Calculated properties

BBr2O3RbZn2 (space group R32, no. 155) by DD-r2SCANH with spin-orbit coupling → offset of the lowest direct gap above the band gap computed with DD-r²SCANH 0.00 eV
Cs2SnI2Cl2 (space group I4/mmm) by HSE06 → volume 44 Å³/atom
delafossite CuInO2 (space group R-3m, no. 166) by HSE06 → calculated direct band gap 2.65 eV, ρ 6.37 g/cm^3, E_hull (compound itself excluded from the hull) -9 meV atom⁻¹
GaNi2Zn2 (space group I4/mmm, no. 139) by r2SCAN → ρ 8.70 g/cm^3, E_hull (compound itself excluded from the hull) 31 meV atom⁻¹, crystal binding energy relative to isolated atoms 3.29 eV per atom, density of states at the Fermi energy 0.32 per eV per atom
Rb3Mg2HgBi3 (space group Pmmn) by r2SCAN+rVV10 → incompressibility 22 GPa
BeP2O6 (space group C2) by r2SCAN → optical dielectric constant 2.16
Fe3Si4Zr2 (space group Cmce, no. 64), NSP calculation by r2SCAN → calculated bandgap 0.0 eV
GaPSeS3 (space group P21/c) by r2SCAN+rVV10 → effective mass of electrons 1.21 m₀
Se4VZr (space group Pc, no. 7), under biaxial strain of -3.6% in the (001) plane by RPBE → calculated bandgap 0.0 eV
CsP2Pt4 (space group Cmmm, no. 65) by r2SCAN → net spin moment 0.0 μB per atom
AgCd (space group R-3, no. 148) by r2SCAN → ρ 9.16 g/cm^3, E_hull (compound itself excluded from the hull) 99 meV atom⁻¹, crystal binding energy relative to isolated atoms 1.94 eV per atom, density of states at the Fermi energy 0.24 per eV per atom
Ga3Sr (space group Cmcm, no. 63), wavelength: 633, thickness: 10 by r2SCAN+rVV10 → C* (CIE L*C*h) 3, fraction of incident solar radiation absorbed by a flat surface 42 %, daylight transmittance at a film thickness of 10 nm 19 %, width of the photon-energy interval showing hyperbolic behaviour 0.58 eV, reflectance contrast between polarisations at 633 nm 2 points
alpha-GeSe (space group Pnma, no. 62) by r2SCAN+rVV10 → sliding energy barrier 6.22 meV Å⁻²
SrZrO3 (space group Pnma), (001) surface, 8.6 Å film by HSE06@PBE → calculated direct gap E_g,dir 5.236 eV
BaCrSe3 (space group P21, no. 4) by r2SCAN → calculated bandgap 0.8 eV
Li3Si (space group Pm-3m, no. 221) by r2SCAN → N(E) within ~0.2 eV of E_F 0.491 states/eV per atom, avg. Fermi velocity v_F 6.834 10⁵ m/s, direction-averaged Drude plasma frequency 7.103 eV, product of resistivity and electron mean free path, averaged over directions 8.102 10⁻¹⁶ Ω m²